DFT results

Formula & Symmetry & System & Functional & Remark & Result & experimental value \\
\hline
SmCuTeS & No. 61 & - & HSE06 & 4f levels left out & calculated minimum vertical gap between the valence and conduction bands 0.70 eV & - \\
Zr₃O₃N₂ & No. 8 & temp. 600 K & r2SCAN & - & frequency at which the normalised accumulated lattice thermal conductivity for 100 nm crystallites reaches 50% 86 cm⁻¹; frequency at which the normalised accumulated lattice thermal conductivity for 100 nm crystallites reaches 90% 270 cm⁻¹ & - \\
Y₁₂Pd₆Al & No. 204 & - & r2SCAN & - & wavelength at the reflectance minimum 510 nm; reflectance at the dip 50 % & - \\
TaTi2W2Mo & Amm2 & - & r2SCAN & - & DOS within ~0.2 eV of EF 0.979 states/eV per atom; intraband plasma frequency ωp (isotropic average) 5.344 eV; ρ0λ averaged over transport directions 8.164 10⁻¹⁶ Ω m² & - \\
BiMnO3 & P21/m & - & r²SCAN+U & - & net spin moment 0.0 μB/atom & BiMnO3 (perovskite): saturation moment per atom = 0.72 μB \\
Ag₂In₂Te₃S & No. 5 & F-for-S substitution (FS) & r²SCAN+rVV10 with HSE06 band edges & - & E(−1/+1) - E_VBM 0.81 eV; E_CBM - E(−1/+1) 0.25 eV & - \\
Li₄TaO₅ & No. 87 & - & r2SCAN & - & volume-normalised absorption cross-section of a small spherical particle in water over 400–700 nm 4.5 μm²/μm³; volume-normalised absorption cross-section of a small spherical particle in water over 700–1350 nm 19 μm²/μm³ & - \\
MnIrCl₆ & No. 5 & - & r²SCAN+U+rVV10 & - & energy per unit area required to peel a layer from the bulk 15.0 meV/Å²; energy of exfoliation 61 meV per atom; N(EF) of the monolayer 0.98 per eV per atom; work function of the layer 6.88 eV & - \\
(N₂H₅)₄(P₄O₁₂) & No. 2 & - & r²SCAN+rVV10 & - & electron effective mass along a direction 10° from [11̄0] 0.58 mₑ; electron effective mass along a direction 5° from [110] 0.96 mₑ; electron effective mass at 11° from the normal to the ab plane 1.3 mₑ & - \\
Sm₃TaO₇ & No. 20 & temp. 300 K & r2SCAN & - & intragrain lattice thermal conductivity along a for a grain size of 100 nm 1.7 W/mK; b-axis κph within one 100 nm crystallite 2.0 W/mK; c-axis κph within one 100 nm crystallite 2.9 W/mK & - \\
Ca3In2Al & P4/mmm & - & PBEsol & - & B0 39 GPa & - \\
CaLaRh & No. 166 & - & r²SCAN+rVV10 & - & B0 29 GPa & - \\
RbMgBiCl₆ & No. 149 & - & HSE06+BSE & - & exciton binding energy (lowest direct state) 1.315 eV; E_opt (first bright exciton) 3.783 eV; real part of the complex refractive index at 589 nm with excitonic effects 1.956 & - \\
Sr2CuTeO6 & I4/m & - & HSE06 & - & high-frequency relative permittivity 3.92; RI 1.98; optical anisotropy Δn 0.064; electronic zero-frequency reflectivity R(0) 0.108; αel 14.8 Å³ per formula unit & - \\
Ba₂SnPb₃O₆ & No. 1 & - & MACE-MPA-0 (machine-learned potential) & - & B0 29 GPa & - \\
Ce₂InGe₂ & No. 127 & - & r2SCAN & - & interband ε2 at 3 eV 17; interband ε2 at 5 eV 7.9 & - \\